{"compound": "strontium yttrium manganese oxide (SrYMn2O6)", "space_group": "Pmc2_1, No. 26", "method": "DFT-r2SCAN", "conventional cell volume (20 atoms) [Å³]": 221.8, "volume per atom [Å³]": 11.09}
{"compound": "manganese nickel silicide (Mn3NiSi4)", "space_group": "P2_1, No. 4", "method": "DFT-r2SCAN", "conventional cell volume [Å³]": 184.2, "number of formula units Z": 2, "volume per atom [Å³]": 11.51}
{"compound": "Th2La4Cs2Ge5Se7", "space_group": "P1, No. 1", "method": "DFT-PBEsol", "conventional cell volume (20 atoms) [Å³]": 623.0}
{"compound": "Mn-Pd-Pt compound MnPd6Pt2", "space_group": "C2/m, No. 12", "method": "DFT-r2SCAN", "conventional cell volume (Z = 2) [Å³]": 268.9, "volume per atom [Å³]": 14.94}
{"compound": "VW3S7Se", "space_group": "P3m1, No. 156", "method": "PBE+D3(BJ)", "conventional cell volume (Z = 1) [Å³]": 209.4}
{"compound": "Sc6CuTe2", "space_group": "P-62m", "method": "MACE-MPA-0 (machine-learned potential)", "conventional cell volume (Z = 1) [Å³]": 199.1, "volume per atom [Å³]": 22.12}
{"compound": "Sb2Se", "space_group": "P4/nmm, No. 129", "method": "rev-vdW-DF2", "conventional cell volume (Z = 2) [Å³]": 171.5, "volume per atom [Å³]": 28.58}
{"compound": "Cu3Au-type Pt3Mg", "method": "PET-MAD-S 1.6 (machine-learned potential)", "conventional cell volume [Å³]": 60.70, "number of formula units Z": 1}
{"compound": "Ga2PSb", "space_group": "Pmn2_1, No. 31", "method": "DFT-PBE", "conventional cell volume [Å³]": 200.7, "number of formula units Z": 2}
{"compound": "barium hafnium selenide (BaHfSe3)", "space_group": "Pbca, No. 61", "method": "r²SCAN+rVV10", "conventional cell volume [Å³]": 1132, "number of atoms in the cell": 40, "volume per atom [Å³]": 28.30}
{"compound": "rubidium actinium yttrium sulfide (Rb2AcYS4)", "space_group": "P2/m, No. 10", "method": "TM", "conventional cell volume (Z = 1) [Å³]": 236.7}
{"compound": "cobalt aluminum oxide (Co7AlO12)", "space_group": "R-3, No. 148", "method": "DFT-r2SCAN", "conventional cell volume (hexagonal axes) [Å³]": 1013, "number of atoms in the cell": 120}